DFT results

crystal  symmetry  system  functional  defect magnetic moment μ in the q = +1 state [Bohr magnetons]  defect magnetic moment μ in the q = 0 state [Bohr magnetons]
beta-Ga2O3  C2/m  In on Ga's site next to Ti on Ga's site  HSE06 hybrid DFT  0  1